DFT results

Crystal, Theory, Volume of the conventional unit cell (Z = 3) [Å³], Volume per atom [Å³]
β-Nb2C, HSE06, 124.3, 13.81